Computed values

With r2SCAN+rVV10, we obtain for AgBiSe2 in P-3m1 a field gradient Vzz (Ag) of 1.02 ×10²¹ V/m², a field gradient's asymmetry (Ag) of 0.00, a field gradient Vzz (Bi) of 11.2 ×10²¹ V/m², a field gradient's asymmetry (Bi) of 0.00, a quadrupole coupling size (Bi) of 115 MHz and a highest NQR line (Bi) of 19.1 MHz.
With r2SCAN+rVV10, we obtain for the (10-11) surface of NaLa6OsI12 in R-3 (ending in half a plane of Na over I) a surface energy of 0.2 J/m².
With DFT-r2SCAN, we obtain for monoclinic lead cadmium neptunium oxide Pb₂CdNpO₆ in P2₁/c an energy above hull of 3 meV/atom, a cohesive energy of 4.81 eV/atom, a density of 9.38 g/cm³ and a formation energy with spin-orbit coupling of -1.965 eV/atom.
Calculations on orthorhombic La-Ag-Sn compound La₆Ag₅Sn in Immm with DFT-r2SCAN yield an interband ε2 (3 eV) of 9.9 and an interband ε2 (5 eV) of 6.5.
With DFT-r2SCAN, we obtain for tetragonal Mg-V-Sn compound MgVSn₄ in I4/mcm a magnetisation of 0.23 T and a spin polarisation at Fermi level of -58 %.
Calculations on orthorhombic Cu-Au-Al compound Cu₃Au₈Al₂ in Cmmm with DFT-r2SCAN yield a unscreened plasma energy of free electrons of 7.21 eV, a least unscreened plasma energy over polarisations of 6.79 eV, a plasmonic quality −ε1/ε2 at 633 nm of 2.9, a sunlight absorbed by an opaque piece of 17 %, a daylight through a 10 nm film of 41 % and a width of hyperbolic range of 0.00 eV.
Calculations on As vacancy in ZnAlAsS in R3m (in the growth that favours it most) with r2SCAN with HSE06 band edges (remark: further charges may be stable) yield a formation energy with Fermi level at valence band top (charge +3) of 1.57 eV, a formation energy with Fermi level at valence band top (charge +2) of 1.97 eV, a formation energy with Fermi level at valence band top (charge +1) of 2.07 eV, a formation energy with Fermi level at valence band top (charge 0) of 3.30 eV, a formation energy with Fermi level at valence band top (charge -1) of 4.51 eV and a formation energy with Fermi level at valence band top (charge -2) of 6.88 eV.
With r2SCAN+rVV10, we obtain for SrThAs2 in R-3m a mean electron effective mass of 0.29 electron masses.